tetragonal Y2AsBi in P4/mmm by r²SCAN → density 6.795 g/cm³, mean distance to the nearest neighbour 3.043 Å, lattice constant a 4.304 Å, lattice constant c 6.091 Å, mean distance from the Bi site to its 6 nearest neighbours 3.044 Å
cubic Mg2Li2P3O9N in P2_13, N vacancy (V_N), chemical potential limit: equilibrium with host decomposition phases by r²SCAN with HSE06 band edges → formation energy with Fermi level in mid gap 3.34 eV
tetragonal Be4CdTe5 in I-4m2, mobile holes (h⁺) by r²SCAN with spin–orbit coupling → Seebeck coefficient at 900 K (doping 1e+18 per cm³) 620 μV/K, Seebeck coefficient at 900 K (doping 1e+19 per cm³) 423 μV/K, Seebeck coefficient at 900 K (doping 1e+20 per cm³) 238 μV/K, Seebeck coefficient at 900 K (doping 1e+21 per cm³) 97 μV/K
orthorhombic Rh2MgSr2 in Immm by r²SCAN → formation energy -0.3 eV/atom
monoclinic SmKP2S6 in P2_1 by r²SCAN → elastic constant (C44) 17.2 GPa, elastic constant (C55) 10.0 GPa, elastic constant (C66) 17.7 GPa, elastic constant (C15) 0.3 GPa, elastic constant (C25) 1.6 GPa, elastic constant (C35) 7.0 GPa
trigonal ZrFe2Sr3O9 in P-3m1 by r²SCAN+U → permittivity at 633 nm (ε1) 1.9, permittivity at 633 nm (ε2) 2.8
orthorhombic FeCa3N3 in Cmcm by LDA → density of states within about 0.4 eV of the Fermi level 0.533 states/eV per atom, spin polarisation near the Fermi level -4.15 %, largest spin moment on one atom 1.352 μB
tetragonal Pd3IrSc4 in P4/mmm, substitutional Ag on the Pd site (Ag_Pd) (14-fold site), site fraction 1/12 by r²SCAN+rVV10+SOC (remark: doubtful: it includes the strain energy of another functional's geometry) → substitution energy 1.4 eV
SiO2(001) (P4_12_12) covered by BaS3(001) by r²SCAN+rVV10 → shortest distance across 2.12 Å
zinc-blende BN(110) covered by cubic TaN(100) by r²SCAN+rVV10 → shortest distance across 2.01 Å, interface dipole -2.45 eV
GaAlSbAs in Pmm2 by HSE → calculated smallest direct gap 1.007 eV, median energy of the optical transitions 4.328 eV
hexagonal InPdTi4C2 in P-6m2 by PET-OMAD-S (machine-learned potential) → volume 14 Å³/atom